DFT results

1. AcFBrI (R3m), sheet, 3 layers: rVV10 cleaving energy 0.26 J/m2
2. ZrPtSSe₃ (Cm), 2D sheet, 2 layers: HSE06+D3 cleaving energy 0.28 J/m2